| formula | space group | case | method | remark | result |
|---|---|---|---|---|---|
| triclinic Cu₂WO₄ | P1̄ | hole carriers | r2SCAN+SOC | The undoped crystal's own electrons and holes change the coefficient by 10 μV/K or more up to 10¹⁹ per cm³ at 900 K, and the second set's often at heavier doping and lower temperature too. Those values, of which some even have their sign reversed, hang on the gap, and on giving electrons and holes the same relaxation time. r2SCAN usually makes a gap too narrow. HSE06 gives these bands a gap of 2.29 eV; The holes are so heavy that they may hop rather than move in bands, which the calculation assumes | highest power factor over relaxation time (300 K) 4.6 ×10¹⁰ W/(m K² s); highest power factor over relaxation time (600 K) 4.3 ×10¹⁰ W/(m K² s); highest power factor over relaxation time (900 K) 4.4 ×10¹⁰ W/(m K² s) |
| beta-HgS | F-43m | electrons | HSE06+SOC | - | highest power factor over relaxation time (with a coefficient of at least 100 microvolt per K, 900 K) 4.3 ×10¹⁰ W/(m K² s) |
| alpha-BeI₂ | Ibam | free carriers (electrons) | r2SCAN+SOC | - | highest power factor over relaxation time (300 K) 6.6 ×10¹⁰ W/(m K² s); highest power factor over relaxation time (600 K) 17 ×10¹⁰ W/(m K² s); highest power factor over relaxation time (900 K) 33 ×10¹⁰ W/(m K² s) |
| monoclinic FeAs₄ | C2/m | free carriers (electrons) | r2SCAN+SOC | The undoped crystal's own electrons and holes change the coefficient by 10 μV/K or more up to 10¹⁸ per cm³ at 300 K, up to 10¹⁹ at 600 K and up to 10²⁰ at 900 K, and the second set's often at heavier doping and lower temperature too. Those values, of which some even have their sign reversed, hang on the gap, and on giving electrons and holes the same relaxation time. r2SCAN usually makes a gap too narrow. HSE06 gives these bands a gap of 0.66 eV | highest power factor over relaxation time (with a coefficient of at least 100 microvolt per K, 300 K) 22 ×10¹⁰ W/(m K² s) |
| monoclinic AgHgVO₄ | C2 | free carriers (electrons) | r2SCAN+SOC | - | highest power factor over relaxation time (300 K) 5.2 ×10¹⁰ W/(m K² s); highest power factor over relaxation time (600 K) 13 ×10¹⁰ W/(m K² s); highest power factor over relaxation time (900 K) 18 ×10¹⁰ W/(m K² s) |
| monoclinic Cd₅ZnO₆ | C2/m | free carriers (electrons) | HSE06+SOC | - | highest power factor over relaxation time (300 K) 1.7 ×10¹⁰ W/(m K² s); highest power factor over relaxation time (600 K) 4.7 ×10¹⁰ W/(m K² s); highest power factor over relaxation time (900 K) 8.6 ×10¹⁰ W/(m K² s) |
| CaBe2As2 | P-3m1 | holes | r2SCAN+SOC | The undoped crystal's own electrons and holes change the coefficient by 10 μV/K or more up to 10¹⁸ per cm³ at 900 K, and the second set's often at heavier doping and lower temperature too. Those values hang on the gap, and on giving electrons and holes the same relaxation time. r2SCAN usually makes a gap too narrow. HSE06 gives these bands a gap of 1.14 eV | highest power factor over relaxation time (with a coefficient of at least 100 microvolt per K, 300 K) 2.7 ×10¹⁰ W/(m K² s); highest power factor over relaxation time (with a coefficient of at least 100 microvolt per K, 600 K) 13 ×10¹⁰ W/(m K² s) |
| cubic Sr₂AuSb | Fm3̄m | hole carriers | HSE06+SOC | - | highest power factor over relaxation time (300 K) 22 ×10¹⁰ W/(m K² s); highest power factor over relaxation time (600 K) 66 ×10¹⁰ W/(m K² s); highest power factor over relaxation time (900 K) 120 ×10¹⁰ W/(m K² s) |
| tetragonal Cu₂InAlTe₄ | I4̄2m | free carriers (electrons) | r2SCAN+SOC | The undoped crystal's own electrons and holes change the coefficient by 10 μV/K or more up to 10¹⁸ per cm³ at 600 K and up to 10¹⁹ at 900 K, and the second set's often at heavier doping and lower temperature too. Those values hang on the gap, and on giving electrons and holes the same relaxation time. r2SCAN usually makes a gap too narrow. HSE06 gives these bands a gap of 1.00 eV | highest power factor over relaxation time (300 K) 4.9 ×10¹⁰ W/(m K² s); highest power factor over relaxation time (600 K) 14 ×10¹⁰ W/(m K² s); highest power factor over relaxation time (900 K) 29 ×10¹⁰ W/(m K² s) |
| tetragonal AgAlSiTe₄ | I4̄ | free carriers (electrons) | HSE06+SOC | - | highest power factor over relaxation time (with a coefficient of at least 100 microvolt per K, 600 K) 7.6 ×10¹⁰ W/(m K² s); highest power factor over relaxation time (with a coefficient of at least 100 microvolt per K, 900 K) 15 ×10¹⁰ W/(m K² s) |
| orthorhombic Ba₅As₂OS | Cmc2₁ | free carriers (electrons) | r2SCAN+SOC | The undoped crystal's own electrons and holes change the coefficient by 10 μV/K or more up to 10¹⁸ per cm³ at 900 K, and the second set's often at heavier doping and lower temperature too. Those values hang on the gap, and on giving electrons and holes the same relaxation time. r2SCAN usually makes a gap too narrow. HSE06 gives these bands a gap of 1.12 eV | highest power factor over relaxation time (300 K) 4.2 ×10¹⁰ W/(m K² s); highest power factor over relaxation time (600 K) 10 ×10¹⁰ W/(m K² s); highest power factor over relaxation time (900 K) 15 ×10¹⁰ W/(m K² s) |
| kesterite Cu₂ZnGeS₄ | I4̄ | free carriers (electrons) | HSE06+SOC | - | highest power factor over relaxation time (with a coefficient of at least 100 microvolt per K, 300 K) 4.4 ×10¹⁰ W/(m K² s) |